{"formula": "CuPtF4", "sg": "Immm, orthorhombic", "xc": "SevenNet-0 (machine-learned potential)", "unit cell volume (Z = 2) [Å³]": 168.2}
{"formula": "AgCuO2", "sg": "C2/m", "xc": "PET-OMAD-S (machine-learned potential)", "volume of the unit cell (Z = 2) [Å³]": 95.03}
{"formula": "alpha-NbO2", "sg": "I41/a", "xc": "r2SCAN+D4", "unit-cell volume [Å³]": 1123, "number of atoms in the cell": 96, "volume per atom [Å³]": 11.70}
{"formula": "NbBaS3", "sg": "P6_3/mmc, hexagonal", "xc": "r2SCAN", "volume of the unit cell [Å³]": 237.3, "number of formula units Z": 2}
{"formula": "Al3BAs4", "sg": "P-43m, cubic", "xc": "PBE+D4", "cell volume (8 atoms) [Å³]": 162.7}
{"formula": "TiHfMg2N4", "sg": "P1, triclinic", "xc": "HSE06", "cell volume (24 atoms) [Å³]": 250.3}
{"formula": "In3Pu", "sg": "Pm-3m, cubic", "xc": "PBEsol", "unit-cell volume [Å³]": 95.30, "number of atoms in the cell": 4}
{"formula": "AlTaN", "sg": "P4/nmm, tetragonal", "xc": "r2SCAN", "unit cell volume [Å³]": 78.70, "number of formula units Z": 2}
{"formula": "RuNi2Co", "sg": "I4/mmm, tetragonal", "xc": "PBEsol", "cell volume [Å³]": 176.4, "number of atoms in the cell": 16}
{"formula": "GaPd2Ba", "sg": "R-3m, rhombohedral", "xc": "PBEsol", "unit cell volume (hexagonal axes, Z = 3) [Å³]": 273.7}
{"formula": "ScSrGeH", "sg": "P-6m2, hexagonal", "xc": "PBEsol", "unit cell volume (4 atoms) [Å³]": 81.03}
{"formula": "SmThN2Br", "sg": "Cmcm", "xc": "r2SCAN", "cell volume V (20 atoms) [Å³]": 446.6, "volume per atom [Å³]": 22.33}